HSE06 predicts that KCaPS4 in P21/m has a calculated smallest valence-to-conduction band separation at the same k-point of 3.81 eV and a calculated energy gap including spin-orbit interaction of 3.73 eV.

r²SCAN gives Sn-119 Moessbauer spectrometry of Ca-Ni-Pd-Sn compound Ca2Ni3PdSn4 in P-4m2 a mean IS (vs. CaSnO3 or SnO2) of 1.76 mm/s.

HSE06 predicts that the (001) surface of SrNiRuO6 (strontium nickel ruthenium oxide) in C2 (outermost layer half a layer of Sr, subsurface 3 O, from the bulk band edges) has a surface ionization potential of 4.42 eV.

LAK predicts that SnPbSSe in P2/m has a calculated minimum direct energy gap of 0.234 eV.

r²SCAN gives the (011) surface of SrLuCuS3 (strontium lutetium copper sulfide) in Cmcm a surface energy γ of 0.60 J/m^2.

r2SCAN+rVV10 gives CeAmPo6 in Amm2 a nearest-neighbour spacing d(Po–Po) of 3.21 Å, a nearest-neighbour bond length d(Am–Po) of 3.33 Å and a nearest-neighbour bond length d(Ce–Po) of 3.34 Å.

r²SCAN predicts that Cr2B (chromium boride) in Pnma has a Fermi-level density of states of 0.67 per eV per atom.

r²SCAN gives RbY(SeO3)2 in Pnma (T = 300 K) a lattice thermal conductivity along the a axis within a single 100 nm grain of 0.62 W/mK, an intragranular κ_lat along the b axis (grain size 100 nm) of 1.6 W/mK and a κL ∥ c (within one 100 nm grain) of 0.80 W/mK.

r2SCAN shifted to the HSE06 gap gives Tl2SnO3 in Pnma a refractive index along the a axis at 589 nm of 2.63, an index of refraction for b-polarized light (589 nm) of 3.56 and an index of refraction along c at a wavelength of 589 nm of 2.74.

r2SCAN+rVV10 predicts that C15H18Cl2S2 in C2/c has a ⟨V_Bader⟩(C) of 9.5 Å³, a ⟨V_Bader⟩(H) of 6.4 Å³, a ⟨V_Bader⟩(S) of 25.9 Å³ and a ⟨V_Bader⟩(Cl) of 29.1 Å³.

r2SCAN+D3(BJ)-ATM gives Cs3Rb3Zn2HgTe3 in Imm2 an average high-frequency dielectric constant of 5.655 and a polarization-averaged long-wavelength refractive index of 2.378.

r2SCAN+rVV10 predicts that Rb2LiAlP2 (rubidium lithium aluminum phosphide) in Ibam has a Vzz(P) of -2.27 ×10²¹ V/m² and a ηQ(P) of 0.16.